First-principles data

[r²SCAN+rVV10] Ag3CuBr6 (P21/c, no. 14): ΔEf = -0.4 eV atom⁻¹
[r²SCAN with HSE06 band edges] Ba2SrO3 (Immm, no. 71), point defect V_O, Wyckoff 4j, (x, y, z) = (0.5, 0, 0.15), defect E_f minimized over growth conditions (remark: further charges may be stable): defect formation energy with EF halfway between the VBM and CBM = -1.14 eV
[HSE] La8GaAl7O24 (Pm-3m, no. 221): magnetic moment per atom = 0.0 μB/atom
[r²SCAN with HSE06 band edges] silver tantalate (AgTaO3) (R-3c, no. 167), point defect Ag_Ta, Δμ from equilibrium with the host's decomposition products: defect formation energy with EF halfway between the VBM and CBM = 1.58 eV
[r²SCAN] Ca2RhHfO6 (P21/c, no. 14), T/K = 300: κL ∥ a (within one 100 nm grain) = 3.6 W m⁻¹ K⁻¹, grain-interior phonon thermal conductivity parallel to b at 100 nm grain size = 3.6 W m⁻¹ K⁻¹, c-axis lattice thermal conductivity of a single 100 nm grain = 3.8 W m⁻¹ K⁻¹
[r²SCAN with HSE06 band edges] chalcopyrite zinc germanium arsenide (I-42d, no. 122), point defect As_Ge: E_ZPL (hole capture, initial charge 0) = 0.78 eV, lattice relaxation energy for hole capture by the 0 charge state = 0.12 eV, average phonon energy for hole capture in charge state 0 = 23 meV, lower-bound Huang-Rhys factor for capture of a hole by the defect with charge 0 = 5.2, classical activation barrier to radiationless hole capture at a centre of charge 0 = 0.92 eV, free-to-bound emission peak (radiative hole capture, initial q = 0) = 0.66 eV
[r²SCAN] Ti3VC4 (I4/mmm, no. 139): G = 205 GPa, E = 494 GPa, Poisson's ratio = 0.20, mass density = 5.14 g/cc, bulk modulus (K) = 277 GPa, universal elastic anisotropy (AU) = 0.01
[r²SCAN] Ba5Pd2Ga (I4/mcm, no. 140): B0 = 23 GPa
[r²SCAN with HSE06 band edges] Ba4Zr3O10 (I4/mmm), Zr on Ba's site, site 4e at 0 0 0.3 (remark: further charges may be stable): emission FWHM at 300 K for hole capture in charge state 0 = 0.55 eV
[HSE] NaPrTiO4 (P4/nmm, no. 129), mobile electrons: thermoelectric power at 300 K and a carrier density of 1e+18 cm⁻³ = -561 uV/K, thermoelectric power at 300 K and a carrier density of 1e+19 cm⁻³ = -363 uV/K, thermoelectric power at 300 K and a carrier density of 1e+20 cm⁻³ = -166 uV/K, thermoelectric power at 300 K and a carrier density of 1e+21 cm⁻³ = -26 uV/K
[r²SCAN] Ba2Ag4Sn3Ge (P-4m2, no. 115): density of states at the Fermi level with spin-orbit coupling = 0.45 per eV per atom
[r²SCAN] OsRuAl4 (Pmc21, no. 26), (1,1) superlattice: calculated VBM–CBM gap = 0.0 eV
[r²SCAN+rVV10 with HSE06 band edges] Cu2MgSiTe4 (I-42m, no. 121), point defect Cu_Mg: (0/-1) acceptor level above the valence band = 0.07 eV, (0/-1) acceptor level below the conduction band = 1.49 eV
[r²SCAN] Ca2Pd2Au15 (R-3m, no. 166): number of 4d electrons per palladium atom in filled states = 9.6, occupied Pd 4d band center relative to the Fermi level = -1.84 eV, number of 5d electrons per gold atom in filled states = 9.8, occupied Au 5d band center relative to the Fermi level = -4.41 eV
[r²SCAN] CaRh6Sb3As (P-6m2): N(EF) = 0.54 per eV per atom
[r²SCAN+U] Ba2Cu4Te4O11Cl4 (P-1): V/N = 18 A^3/atom
[r²SCAN+rVV10] Fm-3m Pd(100) on P-3m1 Ba3MgNb2O9(01-11): shortest film–substrate distance = 2.14 Å, interface dipole (ID) = 0.68 eV
[HSE06 with spin–orbit coupling] Al2GeSe (I-42d, no. 122), mobile electrons: peak τ-scaled power factor σS²/τ at 300 K under the constraint abs(S) ≥ 100 μV K⁻¹ = 6.8 ×10¹⁰ W/(m K² s), peak τ-scaled power factor σS²/τ at 900 K under the constraint abs(S) ≥ 100 μV K⁻¹ = 45 ×10¹⁰ W/(m K² s)
[r²SCAN] LaNiIr (P-6m2): ωp = 1.78 eV, root mean square (RMS) electron velocity on the Fermi surface = 2.66 ×10⁵ m/s, product of resistivity and mean free path = 52.4 ×10⁻¹⁶ Ω m², ħω_p,min = 1.63 eV, largest principal plasma frequency = 2.03 eV, ρ × λ (best axis) = 52.1 ×10⁻¹⁶ Ω m²
[HLE17] Sc3FeO6 (R-3) (remark: not the ground state): largest on-site spin moment = 4.039 μ_B
[r²SCAN] Y5GeAs4 (I4/m, no. 87): interband contribution to ε2 at 3 eV = 7.8, interband contribution to ε2 at 5 eV = 9.1
[r²SCAN+rVV10] Y4Te3Se2S2 (C2/m): C44 = 21.9 GPa, C55 = 32.5 GPa, C66 = 28.1 GPa, C15 = -2.2 GPa, C25 = 0.5 GPa, C35 = -2.9 GPa
[r²SCAN] BaLaF6 (P-1, no. 2): C24 = -7.1 GPa, C25 = 5.7 GPa, C26 = 2.3 GPa, C34 = -5.7 GPa, C35 = 10.6 GPa, C36 = 2.4 GPa
[r²SCAN+U] nickel metavanadate (NiV2O6) (P-31m, no. 162): magnetic moment per atom = 0.0 μB/atom
[r²SCAN] AgCuSbS4 (Imma, no. 74): Vzz at the Sb nucleus = -2.10 ×10²¹ V/m², EFG asymmetry parameter η at the Sb site = 0.78, Sb quadrupolar coupling constant CQ (absolute value) = 27.6 MHz, position of the highest-frequency peak in the antimony NQR spectrum = 7.56 MHz
[r²SCAN+D3(BJ)] MgZn5O6 (P3m1, no. 156): calculated lowest direct band-gap energy E_dir = 1.495 eV
[vdW-DF2] carbon diselenide (CSe2) (Pa-3, no. 205): ΔEf = 1.5 eV atom⁻¹
[r²SCAN] ScMgHfAg (P4mm, no. 99): Sc 3d contribution to N(EF) in states per eV per Sc atom = 0.92, Hf 5d contribution to N(EF) in states per eV per Hf atom = 1.19, Ag 4d contribution to N(EF) in states per eV per Ag atom = 0.035
[HSE] BaY4Si5O17 (P21/m, no. 11), point defect V_O, at (0, 0, 0), Wyckoff 2a (remark: further charges may be stable): (+2/0) transition level above the valence band = 3.99 eV, (+2/0) transition level below the conduction band = 2.65 eV
[HSE] Ti2Cu3Ga (Cmmm, no. 65) (remark: doubtful): V/N = 14 A^3/atom
[r²SCAN+U] K2CuP2O7 (P-421m, no. 113): magnetic moment per atom = 0.0 μB/atom
[HISS] WMoIrRu (Pmmm, no. 47): calculated VBM–CBM gap = 0.0 eV